DFT results

At the r2SCAN+rVV10 with HSE06 band edges level, a vacancy on the F sublattice in GaIn2F5 (space group C2/c) (site 8f at 0.06 0.31 0.16, in the growth that favours it most) shows a formation energy with the Fermi level at midgap of 0.92 eV.

At the r2SCAN with HSE06 band edges level, Cl on the O site in Rb2CdSe2O6 (space group R-3m) (in the growth that favours it most) shows a formation energy with the Fermi level at midgap of 2.20 eV.

According to r2SCAN with HSE06 band edges, Zr on the Sc site in scheelite-type scandium vanadate (space group I41/a) (in the growth that favours it most) (remark: further charges may be stable) has a formation energy with the Fermi level at midgap of -0.81 eV.

At the r2SCAN with HSE06 band edges level, interstitial S in Mg5CdS6 (space group C2/m) (in the growth that favours it most) shows a formation energy with the Fermi level at midgap of 2.12 eV.

According to r2SCAN with HSE06 band edges, Cl on the S site in SnRhS (space group P21/c) (in the growth that favours it most) (remark: further charges may be stable) has a formation energy with the Fermi level at midgap of 1.19 eV.

At the r2SCAN+rVV10 with HSE06 band edges level, P on the Si site in SiSeS (space group C2/m) (in the growth that favours it most) shows a formation energy with the Fermi level at midgap of 1.16 eV.

At the r2SCAN with HSE06 band edges level, a vacancy on the O sublattice in tetragonal strontium molybdate (in the growth that favours it most) (remark: further charges may be stable) shows a formation energy with the Fermi level at midgap of 0.97 eV.

At the r2SCAN with HSE06 band edges level, Sb on the Te site in Zn3Ca3Te2O12 (space group Ia-3d) (in the growth that favours it most) (remark: further charges may be stable) shows a formation energy with the Fermi level at midgap of 0.51 eV.

According to r2SCAN+rVV10 with HSE06 band edges, a vacancy on the Cl sublattice in Rb2CdCl4 (rubidium tetrachlorocadmate) (space group I4/mmm) (site 4e at 0 0 0.16, in the growth that favours it most) has a formation energy with the Fermi level at midgap of -0.13 eV.

At the r2SCAN+rVV10 with HSE06 band edges level, a vacancy on the As sublattice in Ge2As2Se5 (space group P-3m1) (in the growth that favours it most) (remark: By its imaginary polar vibration the perfect crystal would distort at 0 K, and these numbers are for the undistorted form; Its formation energy is below zero at every Fermi level, so either the crystal takes up this defect in bulk, or a competing phase that would limit it isn't listed) shows a formation energy with the Fermi level at midgap of -1.60 eV.

At the r2SCAN+rVV10 with HSE06 band edges level, F on the O site in AsO2 (arsenic dioxide) (space group Pnma) (site 4c at 0.41 0.25 0.44, in the growth that favours it most) (remark: further charges may be stable) shows a formation energy with the Fermi level at midgap of 0.91 eV.

At the r2SCAN with HSE06 band edges level, Si on the Ga site in Ga2Cu2TeS3 (space group C2) (in the growth that favours it most) (remark: further charges may be stable) shows a formation energy with the Fermi level at midgap of 0.69 eV.

At the r2SCAN+rVV10 with HSE06 band edges level, antisite Te on the Cd sublattice in BeCd3Te4 (space group I-42m) (site 2a at 0 0 0, in the growth that favours it most) shows a formation energy with the Fermi level at midgap of 1.24 eV.

At the r2SCAN+rVV10 with HSE06 band edges level, a vacancy on the Si sublattice in Sr3SiO (space group Pnma) (in the growth that favours it most) (remark: further charges may be stable) shows a formation energy with the Fermi level at midgap of 0.91 eV.

At the r2SCAN with HSE06 band edges level, Co on the Pd site in Pd3CaBa2O6 (space group Fmmm) (site 8g at 0.33 0 0, in the growth that favours it most) (remark: further charges may be stable) shows a formation energy with the Fermi level at midgap of 0.51 eV.

At the r2SCAN+rVV10 with HSE06 band edges level, Ba vacancy in Ba2SeS (space group R-3m) (in the growth that favours it most) (remark: further charges may be stable) shows a formation energy with the Fermi level at midgap of 1.47 eV.

According to r2SCAN with HSE06 band edges, antisite Se on the Hg sublattice in BeHgSe2 (space group I-42d) (in the growth that favours it most) (remark: further charges may be stable) has a formation energy with the Fermi level at midgap of 1.34 eV.

According to r2SCAN with HSE06 band edges, Ca vacancy in Ca2SnO4 (space group Pbam) (in the growth that favours it most) (remark: further charges may be stable) has a formation energy with the Fermi level at midgap of 2.25 eV.

At the r2SCAN+rVV10 with HSE06 band edges level, Tm on the Ac site in ZrAc2Cs2Se6 (space group C2/m) (in the growth that favours it most) shows a formation energy with the Fermi level at midgap of 0.06 eV.

According to r2SCAN with HSE06 band edges, an interstitial H atom in orthorhombic perovskite bismuth indate (space group Pna21) (in the growth that favours it most) has a formation energy with the Fermi level at midgap of 0.77 eV.

According to r2SCAN with HSE06 band edges, Tb on the Ba site in 1:2 ordered perovskite barium magnesium tantalate (site 1a at 0 0 0, in the growth that favours it most) (remark: further charges may be stable) has a formation energy with the Fermi level at midgap of -0.31 eV.

According to r2SCAN+rVV10 with HSE06 band edges, a vacancy on the vanadium sublattice in V2O9Se2 (space group P21/c) (site 4e at 0.39 0.13 0.63, in the growth that favours it most) has a formation energy with the Fermi level at midgap of 5.71 eV.

According to r2SCAN with HSE06 band edges, Ge on Ti's site in Pb2ZrTiO6 (space group R3m) (in the growth that favours it most) (remark: further charges may be stable) has a formation energy with the Fermi level at midgap of 0.33 eV.

At the r2SCAN with HSE06 band edges level, P on the Si site in 8H-silicon carbide (space group P63mc) (site 2b at 1/3 2/3 0.38, in the growth that favours it most) (remark: further charges may be stable) shows a formation energy with the Fermi level at midgap of -0.09 eV.